Simulation summary

## ZrOsGe (space group P-62m, #189)
r2SCAN meta-GGA results
interband ε2 (0.5 eV): 22
interband ε2 (0.75 eV): 35
interband ε2 (1 eV): 22
interband ε2 (1.25 eV): 21
interband ε2 (1.5 eV): 18
interband ε2 (2 eV): 18

## C14 LaOs₂
r2SCAN meta-GGA results
interband ε2 (0.5 eV): 57
interband ε2 (0.75 eV): 72
interband ε2 (1 eV): 57
interband ε2 (1.25 eV): 46
interband ε2 (1.5 eV): 41
interband ε2 (2 eV): 32

## LaMgGe₂ (space group I4₁/amd, #141)
r2SCAN meta-GGA results
interband ε2 (3 eV): 17
interband ε2 (5 eV): 7.6

## MgIrSn (space group P4/nmm)
r2SCAN meta-GGA results
interband ε2 (0.5 eV): 13
interband ε2 (0.75 eV): 6.2
interband ε2 (1 eV): 7.2
interband ε2 (1.25 eV): 13
interband ε2 (1.5 eV): 15
interband ε2 (2 eV): 18

## TaFe₂B₂ (space group I4/mmm, #139)
r2SCAN meta-GGA results
interband ε2 (0.5 eV): 70
interband ε2 (0.75 eV): 41
interband ε2 (1 eV): 30
interband ε2 (1.25 eV): 25
interband ε2 (1.5 eV): 24
interband ε2 (2 eV): 21

## La₃Y₂Ir₂ (space group C2/m, #12)
r2SCAN meta-GGA results
interband ε2 (0.5 eV): 66
interband ε2 (0.75 eV): 53
interband ε2 (1 eV): 44
interband ε2 (1.25 eV): 31
interband ε2 (1.5 eV): 23
interband ε2 (2 eV): 14

## BiSbAs (space group C2/m, #12)
r2SCAN+rVV10 results
interband ε2 (0.5 eV): 51
interband ε2 (0.75 eV): 44
interband ε2 (1 eV): 44
interband ε2 (1.25 eV): 47
interband ε2 (1.5 eV): 39
interband ε2 (2 eV): 34

## Ni3PtAl4 (space group P4/mmm)
r2SCAN meta-GGA results
interband ε2 (3 eV): 11
interband ε2 (5 eV): 8.2

## TaNbSe (space group P4/nmm, #129)
r2SCAN+rVV10 results
interband ε2 (3 eV): 12
interband ε2 (5 eV): 11

## Ca₃PdAl₃Ge₂ (space group P-62m, #189)
r2SCAN meta-GGA results
interband ε2 (3 eV): 15
interband ε2 (5 eV): 6.9

## Mg3Pd2Cu (space group Cmmm)
r2SCAN meta-GGA results
interband ε2 (0.5 eV): 73
interband ε2 (0.75 eV): 35
interband ε2 (1 eV): 15
interband ε2 (1.25 eV): 7.1
interband ε2 (1.5 eV): 4.5
interband ε2 (2 eV): 4.9

## L21 Pd₂MnSn
r2SCAN meta-GGA results
interband ε2 (3 eV): 9.8
interband ε2 (5 eV): 8.3

## CaAg₆Sn₆ (space group Immm, #71)
r2SCAN meta-GGA results
interband ε2 (0.5 eV): 122
interband ε2 (0.75 eV): 66
interband ε2 (1 eV): 46
interband ε2 (1.25 eV): 37
interband ε2 (1.5 eV): 36
interband ε2 (2 eV): 26

## LaGa2Sn (space group P4/mmm)
r2SCAN meta-GGA results
interband ε2 (3 eV): 10
interband ε2 (5 eV): 7.0

## NiPdPtAl (space group Pmmm, #47)
r2SCAN meta-GGA results
interband ε2 (0.5 eV): 35
interband ε2 (0.75 eV): 38
interband ε2 (1 eV): 39
interband ε2 (1.25 eV): 35
interband ε2 (1.5 eV): 34
interband ε2 (2 eV): 31

## Ba₄AgAuO (space group Cmcm, #63)
r2SCAN meta-GGA results
interband ε2 (0.5 eV): 39
interband ε2 (0.75 eV): 33
interband ε2 (1 eV): 23
interband ε2 (1.25 eV): 10
interband ε2 (1.5 eV): 7.1
interband ε2 (2 eV): 5.7